Simulation summary

TiV4Cr (P21/m) by r2SCAN -> Drude plasma energy ħΩ_p 2.75 eV, square root of the mean-square Fermi velocity 2.31 ×10⁵ m/s, electrical resistivity times electron MFP 16.8 ×10⁻¹⁶ Ω m², lowest plasma frequency ω<sub>p</sub> 2.22 eV, largest intraband plasma frequency 3.33 eV, resistivity–mean free path product along the best axis 11.4 ×10⁻¹⁶ Ω m²
NiPd<sub>2</sub>Cu (Fm-3m, #225) by r2SCAN -> Drude plasma energy ħΩ_p 5.44 eV, square root of the mean-square Fermi velocity 3.92 ×10⁵ m/s, electrical resistivity times electron MFP 9.43 ×10⁻¹⁶ Ω m², spin polarisation of the current 45 %
La<sub>5</sub>IrGe<sub>2</sub> (Pbam, #55) by r2SCAN -> Drude plasma energy ħΩ_p 1.73 eV, square root of the mean-square Fermi velocity 2.14 ×10⁵ m/s, electrical resistivity times electron MFP 38.6 ×10⁻¹⁶ Ω m², lowest plasma frequency ω<sub>p</sub> 1.13 eV, largest intraband plasma frequency 2.44 eV, resistivity–mean free path product along the best axis 21.1 ×10⁻¹⁶ Ω m²
V<sub>5</sub>Ge<sub>3</sub> (I4/mcm, #140) by r2SCAN -> Drude plasma energy ħΩ_p 1.12 eV, square root of the mean-square Fermi velocity 1.71 ×10⁵ m/s, electrical resistivity times electron MFP 73.4 ×10⁻¹⁶ Ω m², lowest plasma frequency ω<sub>p</sub> 0.93 eV, largest intraband plasma frequency 1.20 eV, resistivity–mean free path product along the best axis 64.4 ×10⁻¹⁶ Ω m²
Na2CrHf2Te6 (C2/m) by r2SCAN+rVV10 -> Drude plasma energy ħΩ_p 0.67 eV, square root of the mean-square Fermi velocity 2.16 ×10⁵ m/s, electrical resistivity times electron MFP 267 ×10⁻¹⁶ Ω m², lowest plasma frequency ω<sub>p</sub> 0.37 eV, largest intraband plasma frequency 0.88 eV, resistivity–mean free path product along the best axis 167 ×10⁻¹⁶ Ω m²
ordered Mo<sub>2</sub>Ga<sub>0.5</sub>Al<sub>0.5</sub>C (P-6m2, #187) by r2SCAN -> Drude plasma energy ħΩ_p 4.91 eV, square root of the mean-square Fermi velocity 4.74 ×10⁵ m/s, electrical resistivity times electron MFP 10.3 ×10⁻¹⁶ Ω m², lowest plasma frequency ω<sub>p</sub> 2.53 eV, largest intraband plasma frequency 5.75 eV, resistivity–mean free path product along the best axis 7.75 ×10⁻¹⁶ Ω m²
Sc<sub>2</sub>Nb<sub>3</sub>Si<sub>4</sub> (Pnma, #62) by r2SCAN -> Drude plasma energy ħΩ_p 1.95 eV, square root of the mean-square Fermi velocity 2.74 ×10⁵ m/s, electrical resistivity times electron MFP 38.0 ×10⁻¹⁶ Ω m², lowest plasma frequency ω<sub>p</sub> 1.55 eV, largest intraband plasma frequency 2.28 eV, resistivity–mean free path product along the best axis 28.0 ×10⁻¹⁶ Ω m²
SrMg<sub>8</sub>Ag<sub>4</sub> (I4/mmm, #139) by r2SCAN -> Drude plasma energy ħΩ_p 5.13 eV, square root of the mean-square Fermi velocity 6.65 ×10⁵ m/s, electrical resistivity times electron MFP 14.0 ×10⁻¹⁶ Ω m², lowest plasma frequency ω<sub>p</sub> 5.10 eV, largest intraband plasma frequency 5.15 eV, resistivity–mean free path product along the best axis 13.8 ×10⁻¹⁶ Ω m²
Hf2Si (P63/mmc) by r2SCAN -> Drude plasma energy ħΩ_p 2.47 eV, square root of the mean-square Fermi velocity 4.25 ×10⁵ m/s, electrical resistivity times electron MFP 38.1 ×10⁻¹⁶ Ω m², lowest plasma frequency ω<sub>p</sub> 2.05 eV, largest intraband plasma frequency 3.15 eV, resistivity–mean free path product along the best axis 25.5 ×10⁻¹⁶ Ω m²
Ta<sub>10</sub>Nb (C2/m, #12) by r2SCAN -> Drude plasma energy ħΩ_p 7.41 eV, square root of the mean-square Fermi velocity 5.53 ×10⁵ m/s, electrical resistivity times electron MFP 5.20 ×10⁻¹⁶ Ω m², lowest plasma frequency ω<sub>p</sub> 6.83 eV, largest intraband plasma frequency 8.13 eV, resistivity–mean free path product along the best axis 4.22 ×10⁻¹⁶ Ω m²
Sr<sub>4</sub>ScTi<sub>3</sub>O<sub>12</sub> (Im-3m, #229) by r2SCAN -> Drude plasma energy ħΩ_p 1.63 eV, square root of the mean-square Fermi velocity 2.16 ×10⁵ m/s, electrical resistivity times electron MFP 41.9 ×10⁻¹⁶ Ω m², spin polarisation of the current -94 %
Cr<sub>2</sub>IrC (R3m, #160) by r2SCAN -> Drude plasma energy ħΩ_p 3.81 eV, square root of the mean-square Fermi velocity 2.95 ×10⁵ m/s, electrical resistivity times electron MFP 10.9 ×10⁻¹⁶ Ω m², lowest plasma frequency ω<sub>p</sub> 2.59 eV, largest intraband plasma frequency 4.29 eV, resistivity–mean free path product along the best axis 9.06 ×10⁻¹⁶ Ω m²
Sc<sub>5</sub>Zr<sub>3</sub>N<sub>8</sub> (R-3m, #166) by r2SCAN -> Drude plasma energy ħΩ_p 5.99 eV, square root of the mean-square Fermi velocity 9.19 ×10⁵ m/s, electrical resistivity times electron MFP 12.7 ×10⁻¹⁶ Ω m², lowest plasma frequency ω<sub>p</sub> 5.95 eV, largest intraband plasma frequency 6.01 eV, resistivity–mean free path product along the best axis 12.7 ×10⁻¹⁶ Ω m²
Y<sub>2</sub>Bi (P4/nmm, #129) by r2SCAN+rVV10 -> Drude plasma energy ħΩ_p 2.90 eV, square root of the mean-square Fermi velocity 3.95 ×10⁵ m/s, electrical resistivity times electron MFP 23.7 ×10⁻¹⁶ Ω m², lowest plasma frequency ω<sub>p</sub> 1.43 eV, largest intraband plasma frequency 3.40 eV, resistivity–mean free path product along the best axis 17.5 ×10⁻¹⁶ Ω m²
La<sub>2</sub>ZnRhO<sub>6</sub> (R-3, #148) by r2SCAN -> Drude plasma energy ħΩ_p 0.30 eV, square root of the mean-square Fermi velocity 0.75 ×10⁵ m/s, electrical resistivity times electron MFP 446 ×10⁻¹⁶ Ω m², lowest plasma frequency ω<sub>p</sub> 0.29 eV, largest intraband plasma frequency 0.31 eV, resistivity–mean free path product along the best axis 433 ×10⁻¹⁶ Ω m²
Sn<sub>2</sub>BiSb<sub>2</sub> (R-3m, #166) by r2SCAN+rVV10 -> Drude plasma energy ħΩ_p 7.91 eV, square root of the mean-square Fermi velocity 12.7 ×10⁵ m/s, electrical resistivity times electron MFP 10.6 ×10⁻¹⁶ Ω m², lowest plasma frequency ω<sub>p</sub> 7.57 eV, largest intraband plasma frequency 8.56 eV, resistivity–mean free path product along the best axis 9.40 ×10⁻¹⁶ Ω m²
LaSc2Ag2 (P4/mbm) by r2SCAN -> Drude plasma energy ħΩ_p 2.17 eV, square root of the mean-square Fermi velocity 2.24 ×10⁵ m/s, electrical resistivity times electron MFP 26.1 ×10⁻¹⁶ Ω m², lowest plasma frequency ω<sub>p</sub> 2.09 eV, largest intraband plasma frequency 2.31 eV, resistivity–mean free path product along the best axis 24.1 ×10⁻¹⁶ Ω m²
CaLa<sub>2</sub>Ga<sub>2</sub> (P4/mbm, #127) by r2SCAN -> Drude plasma energy ħΩ_p 2.05 eV, square root of the mean-square Fermi velocity 2.38 ×10⁵ m/s, electrical resistivity times electron MFP 29.6 ×10⁻¹⁶ Ω m², lowest plasma frequency ω<sub>p</sub> 1.74 eV, largest intraband plasma frequency 2.55 eV, resistivity–mean free path product along the best axis 19.9 ×10⁻¹⁶ Ω m²
AgSn<sub>2</sub>Se<sub>3</sub>S (R-3m, #166) by r2SCAN+rVV10 -> Drude plasma energy ħΩ_p 3.04 eV, square root of the mean-square Fermi velocity 4.51 ×10⁵ m/s, electrical resistivity times electron MFP 25.3 ×10⁻¹⁶ Ω m², lowest plasma frequency ω<sub>p</sub> 2.96 eV, largest intraband plasma frequency 3.19 eV, resistivity–mean free path product along the best axis 23.0 ×10⁻¹⁶ Ω m²
CaLaCu<sub>2</sub> (Amm2, #38) by r2SCAN -> Drude plasma energy ħΩ_p 3.60 eV, square root of the mean-square Fermi velocity 3.94 ×10⁵ m/s, electrical resistivity times electron MFP 15.8 ×10⁻¹⁶ Ω m², lowest plasma frequency ω<sub>p</sub> 2.50 eV, largest intraband plasma frequency 4.32 eV, resistivity–mean free path product along the best axis 10.9 ×10⁻¹⁶ Ω m²
ordered Ta<sub>0.5</sub>Nb<sub>0.5</sub>Mo (P4/mmm, #123) by r2SCAN -> Drude plasma energy ħΩ_p 7.98 eV, square root of the mean-square Fermi velocity 8.63 ×10⁵ m/s, electrical resistivity times electron MFP 7.10 ×10⁻¹⁶ Ω m², lowest plasma frequency ω<sub>p</sub> 7.91 eV, largest intraband plasma frequency 8.11 eV, resistivity–mean free path product along the best axis 6.99 ×10⁻¹⁶ Ω m²
Ni<sub>5</sub>Zn<sub>2</sub>GeB<sub>2</sub> (P4/mbm, #127) by r2SCAN -> Drude plasma energy ħΩ_p 3.90 eV, square root of the mean-square Fermi velocity 3.77 ×10⁵ m/s, electrical resistivity times electron MFP 13.2 ×10⁻¹⁶ Ω m², lowest plasma frequency ω<sub>p</sub> 3.18 eV, largest intraband plasma frequency 5.04 eV, resistivity–mean free path product along the best axis 8.61 ×10⁻¹⁶ Ω m²
Sc<sub>2</sub>TiB<sub>6</sub> (P6/mmm, #191) by r2SCAN -> Drude plasma energy ħΩ_p 4.81 eV, square root of the mean-square Fermi velocity 5.52 ×10⁵ m/s, electrical resistivity times electron MFP 12.2 ×10⁻¹⁶ Ω m², lowest plasma frequency ω<sub>p</sub> 4.22 eV, largest intraband plasma frequency 5.08 eV, resistivity–mean free path product along the best axis 10.9 ×10⁻¹⁶ Ω m²
CaRh3P2 (C2/m) by r2SCAN -> Drude plasma energy ħΩ_p 2.52 eV, square root of the mean-square Fermi velocity 3.34 ×10⁵ m/s, electrical resistivity times electron MFP 27.2 ×10⁻¹⁶ Ω m², lowest plasma frequency ω<sub>p</sub> 1.22 eV, largest intraband plasma frequency 3.32 eV, resistivity–mean free path product along the best axis 15.1 ×10⁻¹⁶ Ω m²